First-principles data

Task: estimate the r2SCAN+U result for Ca3V2Si4O14 (space group C2/c).
Answer: energy separation to the next valence band of the same spin 0.00 eV and separation of the valence-band edges of the two spin channels 0.03 eV

Task: estimate the r2SCAN meta-GGA result for La2Al2GeS8 (space group Cmc21).
Answer: mean Bader atomic volume of lanthanum 21.4 Å3, mean Bader atomic volume of aluminum 4.9 Å3, mean Bader atomic volume of germanium 12.7 Å3 and mean Bader atomic volume of sulfur 29.0 Å3

Task: estimate the r2SCAN meta-GGA result for Rh2SnAs (space group P21/m).
Answer: ε_2 at 3 eV excluding the intraband (Drude) term 13 and ε_2 at 5 eV excluding the intraband (Drude) term 12

Q: What does r2SCAN meta-GGA give for Y3Pd12Ag (space group P4/mmm)?
A: The bulk elastic modulus is 141 GPa.

Task: estimate the HSE06+SOC result for electrons in the conduction band of KLaPdO3 (space group C2/m).
Answer: maximum PF/τ at 300 K 18 ×10¹⁰ W/(m K² s), maximum PF/τ at 600 K 44 ×10¹⁰ W/(m K² s) and maximum PF/τ at 900 K 69 ×10¹⁰ W/(m K² s)

Q: What does r2SCAN meta-GGA give for Ca2AgIn5 (space group I4/mmm)?
A: The spectral width of the indefinite-permittivity range is 0.00 eV and the mean interband ε″ (800–2500 nm) is 55.

Task: estimate the r2SCAN meta-GGA result for KNO2 (space group Cm) (remark: signs depend on the cell's orientation).
Answer: ionic contribution to the Pockels coefficient r42 2.22 pm/V, ionic contribution to the Pockels coefficient r21 -1.14 pm/V, ionic contribution to the Pockels coefficient r62 1.84 pm/V, ionic contribution to the Pockels coefficient r11 -0.68 pm/V, ionic contribution to the Pockels coefficient r13 0.28 pm/V and ionic contribution to the Pockels coefficient r23 -0.24 pm/V

Task: estimate the r2SCAN meta-GGA result for ordered Hf0.5Zr0.5O2 (space group P21).
Answer: bulk elastic modulus 214 GPa

Task: estimate the r2SCAN shifted to the HSE06 gap result for BaSnRuO6 (space group P-31c).
Answer: ordinary index n_o at 589 nm (E ⊥ c) 2.57 and index of refraction for c-polarized light (589 nm) 2.32

Task: estimate the r2SCAN meta-GGA result for YMg3Ir (space group P21/m).
Answer: minimum Mg–Ir interatomic distance 2.71 Å and minimum Y–Ir interatomic distance 2.76 Å

Q: What does r2SCAN+rVV10 give for Ga4SnTe9 (space group P4)?
A: The magnetic moment per atom is 0.0 μB/atom.

Task: estimate the HSE06 hybrid DFT result for AgV2F12 (space group P-1).
Answer: theoretical VBM–CBM gap 3.0 eV

Q: What does HSE06 hybrid DFT give for K3WF8 (space group Cmc21)?
A: The magnitude of the largest W magnetic moment within atomic spheres is 0.48 μ_B.

Q: What does r2SCAN meta-GGA give for Sc6InSn (space group P4/mmm)?
A: The DOS(E_F) is 0.70 per eV per atom.

Task: estimate the r2SCAN meta-GGA result for Gd2S3 (space group Pnma) (for T = 300 K).
Answer: a-axis lattice thermal conductivity 2.1 W/m·K, b-axis lattice thermal conductivity 3.8 W/m·K and LTC along the c-axis 1.7 W/m·K

Q: What does r2SCAN meta-GGA give for Ti3Ni2Pd3 (space group Immm)?
A: The plasma frequency ω_p is 2.79 eV, the rms band velocity at the Fermi level is 2.39 ×10⁵ m/s, the resistivity–mean free path product (ρλ) is 17.4 ×10⁻¹⁶ Ω m², the minimum plasma frequency is 2.54 eV, the maximum plasma frequency is 3.03 eV and the product of bulk resistivity and mean free path (ρ_0λ) along the optimal axis is 13.9 ×10⁻¹⁶ Ω m².

Q: What does r2SCAN+rVV10 give for Ge3AsP2 (space group C2/m)?
A: The ω_max is 382 cm-1, the maximum longitudinal phonon frequency at the Gamma point is 380 cm-1, the mean phonon frequency is 220 cm-1, the equivalent Debye temperature for the first phonon frequency moment is 422 K, the largest phonon band gap is 23 cm-1 and the E_ZPE is 41.0 meV/atom.

Task: estimate the r2SCAN meta-GGA result for YScPdGa (space group Amm2).
Answer: CIELAB lightness 78, a* (CIELAB colour) 0.00, colour coordinate b* 8 and CIELAB chroma C* 8

Q: What does DFT (PBEsol) give for NiAu3 (space group P4/mmm) (-1.5% (001) biaxial strain)?
A: The theoretical VBM–CBM gap is 0.0 eV.

Task: estimate the HSE12s result for a nanosheet of NiTa2S6 (space group C2/m) (thickness of 2 layers) (remark: doubtful).
Answer: theoretical VBM–CBM gap 0.4 eV

Q: What does HSE06+SOC give for InAs0.9375Sb0.0625/AlSb on GaSb(110)?
A: The conduction-band offset (AlSb minus InAs0.9375Sb0.0625) is 1.391 eV, the valence-band offset (InAs0.9375Sb0.0625 minus AlSb) is -0.167 eV, the theoretical band gap E_g of InAs0.9375Sb0.0625 is 0.209 eV and the theoretical band gap E_g of AlSb is 1.433 eV.

Q: What does HSE06 hybrid DFT give for BaRh2F12 (space group P-1)?
A: The theoretical band gap energy E_g of the free-standing monolayer is 2.10 eV.

Q: What does r2SCAN+rVV10 give for C9H10ClNO3S (space group P-1)?
A: The distance to the convex hull is 267 meV/atom, the atomization energy per atom is 4.71 eV atom⁻¹ and the mass per unit volume is 1.63 g/cc.

Task: estimate the r2SCAN meta-GGA result for La3BS6 (space group Cmc21).
Answer: ω_max 589 cm-1, mean phonon frequency 222 cm-1, equivalent Debye temperature for the first phonon frequency moment 427 K, largest phonon band gap 158 cm-1, E_ZPE 41.4 meV/atom and c_v at 298 K 0.357 J/g·K